Computed values

spinel CdLu2S4 by r2SCAN => net magnetic moment μ 0.00 Bohr magnetons per atom
TlNiVBr6 [C2] by HSE06 => computed band gap 2.15 eV